{"formula": "aluminum trihydride (AlH3)", "sg": "R-3c", "case": "at 6 GPa", "xc": "GGA-PBEsol", "entropy at 298.15 K [J/(mol K)]": 28.892, "observed": "AlH3 (hexagonal, R-3c) at ambient pressure: standard entropy = 30 J/(mol K) (298.15 K)"}
{"formula": "AgAl", "sg": "P-3m1", "xc": "GGA-PBEsol", "entropy at 298.15 K [J/(mol K)]": 71.04}